{"formula": "Ga4TiO8", "sg": "C2/m, No. 12", "case": "Nb at the Ti position", "xc": "r²SCAN with HSE06 band edges", "remark": "further charges may be stable", "no. of unpaired electrons for defect charge +1": 0.00, "no. of unpaired electrons for defect charge 0": 1}
{"formula": "K4Pa3UO12", "sg": "Im-3m, No. 229", "xc": "r²SCAN shifted to the HSE06 gap", "long-wavelength index of refraction": 1.89, "ε∞": 3.59, "refractive index n (λ = 589 nm)": 1.93, "νd": 41, "threshold energy for direct absorption of 1 per micrometer [eV]": 6.15, "calculated absorption onset energy minus bandgap [eV]": 2.13}
{"formula": "Cs2LiNbS4", "sg": "P-1, No. 2", "xc": "r²SCAN+rVV10 and r²SCAN", "electron polaron coupling constant α": 4.91, "electron polaron binding energy Ep [meV]": 110, "Fröhlich electron-phonon coupling parameter for holes": 4.41, "hole polaron binding energy [meV]": 101, "effective LO phonon energy ħω_LO [meV]": 21}
{"formula": "Ba2Ca2As2O", "sg": "I4/mmm", "case": "at 600 K", "xc": "r²SCAN+rVV10", "intragranular κ_lat along the a axis (grain size 100 nm) [W/(m·K)]": 1.6, "phonon thermal conductivity in the b direction inside one 100 nm grain [W/(m·K)]": 1.6, "lattice thermal conductivity along the c axis within a single 100 nm grain [W/(m·K)]": 0.69}
{"formula": "Ni66Si8B15P11 glass (at.%)", "xc": "r²SCAN", "remark": "a learned potential made the glass", "harmonic cV at 500 K [kJ/(kg K)]": 0.510, "harmonic cV at 600 K [kJ/(kg K)]": 0.519}
{"formula": "Ba2CaRhO6", "sg": "Fm-3m, No. 225", "xc": "r²SCAN", "atomic volume [Å³/atom]": 15}
{"formula": "Sr2GaTaO6", "sg": "I4/m", "case": "interstitial H", "xc": "HSE06", "remark": "further charges may be stable", "transition level ε(+/-) measured from the VBM [eV]": 4.04, "transition level ε(+/-) measured down from the CBM [eV]": 1.62}
{"formula": "Y4SbTe2S", "sg": "P2/m, No. 10", "xc": "r²SCAN+rVV10", "yttrium 4d density of states at the Fermi energy per eV per yttrium atom": 0.69, "antimony 5s density of states at the Fermi energy per eV per antimony atom": 0.006, "antimony 5p density of states at the Fermi energy per eV per antimony atom": 0.079, "tellurium 5s density of states at the Fermi energy per eV per tellurium atom": 0.005, "tellurium 5p density of states at the Fermi energy per eV per tellurium atom": 0.092, "sulfur 3p density of states at the Fermi energy per eV per sulfur atom": 0.039}